Calculated properties

C3H5N13O2 (C2/c) was studied in r²SCAN+rVV10, where its valence-band hole effective mass at an angle of 7° to the reciprocal axis a* equals 1.3 m_e, its hole effective mass at 7° from the c axis equals 2.5 m_e and its hole mass along the b-axis equals 11 m_e.
Within DFT (r2SCAN), Rb2HfP2O8 (P-3) is found to have an ab-plane hole mass of 13 m_e and a c-axis hole effective mass of 32 m_e.
RbFrTeF6 (P3) was studied in DFT (r2SCAN), where its ab-plane hole mass equals 6.5 m_e and its c-axis hole effective mass equals 17 m_e.
Within DFT (r2SCAN), CaScPuO6 (P-31c) is found to have an ab-plane hole mass of 6.3 m_e and a c-axis hole effective mass of 2.2 m_e.
Ir2Ra3H12 (P-3m1) was studied in DFT (r2SCAN), where its ab-plane hole mass equals 18 m_e and its c-axis hole effective mass equals 14 m_e.
Within DFT (r2SCAN), BaGeN2 (Cmce) is found to have a hole mass along the a-axis of 0.81 m_e, a c-axis hole effective mass of 1.1 m_e and a hole mass along the b-axis of 20 m_e.
ZrCuKF7 (Cmcm) was studied in DFT (r2SCAN), where its c-axis hole effective mass equals 23 m_e.
C13H9ClN4OS (P-1) was studied in r²SCAN+rVV10, where its hole effective mass at 19° from the a axis equals 11 m_e and its effective hole mass at 20 degrees from the direction perpendicular to the a–c plane equals 24 m_e.
Y3TmLi4Se8 (R-3m) was studied in DFT (r2SCAN), where its ab-plane hole mass equals 1.9 m_e and its c-axis hole effective mass equals 0.36 m_e.
Within r²SCAN+rVV10, CuAgTl2Cl4 (I-42m) is found to have an ab-plane hole mass of 6.5 m_e and a c-axis hole effective mass of 4.0 m_e.
UCs2O4 (I4/mmm) was studied in DFT (r2SCAN), where its ab-plane hole mass equals 2.7 m_e and its c-axis hole effective mass equals 1.4 m_e.
Within r²SCAN+rVV10, TaAg3Te2Se2 (Cmm2) is found to have a hole mass along the a-axis of 0.43 m_e, a c-axis hole effective mass of 0.54 m_e and a hole mass along the b-axis of 0.87 m_e.